{"compound": "NiCrTi2", "space_group": "P4/mmm, no. 123", "method": "DFT-r2SCAN", "volume of the unit cell [Å³]": 54.88, "number of formula units Z": 1}
{"compound": "Rh2LaSi2N", "space_group": "I4/mmm, no. 139", "method": "DFT-r2SCAN", "volume of the unit cell (Z = 2) [Å³]": 190.3}
{"compound": "AgLa2Si2", "space_group": "C2/m, no. 12", "method": "DFT-r2SCAN", "volume of the unit cell (20 atoms) [Å³]": 489.8, "volume per atom [Å³]": 24.49}
{"compound": "nickelous oxide", "space_group": "Fm-3m, no. 225", "method": "LDA+U", "remark": "not the ground state", "volume of the unit cell [Å³]": 67.06, "number of formula units Z": 4}